compound  space group  functional  result  lab value
triclinic Fr<sub>3</sub>CuF<sub>6</sub>  P-1, no. 2  r²SCAN  energy above hull (E<sub>hull</sub>) 0.0 meV atom⁻¹; density 6.53 g/cm3; ΔE<sub>f</sub> with SOC -2.498 eV/atom  -
monoclinic C<sub>6</sub>H<sub>17</sub>Ag<sub>2</sub>N<sub>3</sub>O<sub>5</sub>S<sub>2</sub>  P2<sub>1</sub>, no. 4  r2SCAN+rVV10  energy above hull (E<sub>hull</sub>) 98 meV atom⁻¹; cohesion energy 4.12 eV/atom; density 2.46 g/cm3  -
tetragonal LiAgZnF<sub>6</sub>  P4<sub>2</sub>nm, no. 102  r²SCAN  energy above hull (E<sub>hull</sub>) 29 meV atom⁻¹; cohesion energy 3.34 eV/atom; density 4.62 g/cm3  -
monoclinic Sr<sub>6</sub>SbP<sub>3</sub>  P2<sub>1</sub>/m, no. 11  r2SCAN+rVV10  energy above hull (E<sub>hull</sub>) 2 meV atom⁻¹; cohesion energy 3.78 eV/atom; density 3.62 g/cm3; ΔE<sub>f</sub> with SOC -1.272 eV/atom  -
orthorhombic YScSe<sub>3</sub>  Pnma, no. 62  r²SCAN  energy above hull (E<sub>hull</sub>) 22 meV atom⁻¹; cohesion energy 5.21 eV/atom; density 5.07 g/cm3  -
orthorhombic Li<sub>4</sub>V(BO<sub>3</sub>)<sub>2</sub>  Pnnm, no. 58  r2SCAN+U  energy above hull (E<sub>hull</sub>) 26 meV atom⁻¹; density 2.77 g/cm3  -
rhombohedral LiCd<sub>2</sub>IO<sub>6</sub>  R-3, no. 148  r²SCAN  energy above hull (E<sub>hull</sub>) 0.0 meV atom⁻¹; cohesion energy 3.29 eV/atom; density 6.49 g/cm3; ΔE<sub>f</sub> with SOC -1.077 eV/atom  -
triclinic H<sub>2</sub>Te<sub>2</sub>S<sub>4</sub>  P1, no. 1  r2SCAN+rVV10  energy above hull (E<sub>hull</sub>) 68 meV atom⁻¹; cohesion energy 2.75 eV/atom; density 3.56 g/cm3; ΔE<sub>f</sub> with SOC 0.007 eV/atom  -
C13H8Br3NO  P-1  r2SCAN+rVV10  energy above hull (E<sub>hull</sub>) 293 meV atom⁻¹; cohesion energy 5.06 eV/atom; density 2.29 g/cm3  -
monoclinic K<sub>3</sub>Gd(BH<sub>4</sub>)<sub>6</sub>  P2<sub>1</sub>/c, no. 14  r²SCAN  energy above hull (E<sub>hull</sub>) 5 meV atom⁻¹; cohesion energy 3.32 eV/atom; density 1.69 g/cm3  -
orthorhombic SnB<sub>5</sub>O<sub>7</sub>F<sub>3</sub>  Cmc2<sub>1</sub>, no. 36  r²SCAN  energy above hull (E<sub>hull</sub>) 0.0 meV atom⁻¹; cohesion energy 6.12 eV/atom; density 3.24 g/cm3; ΔE<sub>f</sub> with SOC -2.573 eV/atom  -
hexagonal Rb<sub>2</sub>KBi  P6<sub>3</sub>/mmc, no. 194  r2SCAN+rVV10  energy above hull (E<sub>hull</sub>) 1 meV atom⁻¹; cohesion energy 1.78 eV/atom; density 3.64 g/cm3; ΔE<sub>f</sub> with SOC -0.494 eV/atom  -
hematophanite (Pb<sub>4</sub>Fe<sub>3</sub>O<sub>8</sub>Cl)  -  r2SCAN+U  energy above hull (E<sub>hull</sub>) 19 meV atom⁻¹; density 8.14 g/cm3; ΔE<sub>f</sub> with SOC -1.427 eV/atom  density = 7.7 g/cm³ (hematophanite)
triclinic C<sub>14</sub>H<sub>15</sub>BrO<sub>4</sub>S  P-1, no. 2  r2SCAN+rVV10  energy above hull (E<sub>hull</sub>) 223 meV atom⁻¹; cohesion energy 4.77 eV/atom; density 1.73 g/cm3  -
orthorhombic CaV<sub>3</sub>O<sub>7</sub>  Pnma, no. 62  r2SCAN+U  energy above hull (E<sub>hull</sub>) 1 meV atom⁻¹; density 3.53 g/cm3  -
antiperovskite Li<sub>3</sub>HTe  -  r²SCAN  energy above hull (E<sub>hull</sub>) 29 meV atom⁻¹; cohesion energy 2.74 eV/atom; density 3.36 g/cm3; ΔE<sub>f</sub> with SOC -0.871 eV/atom  -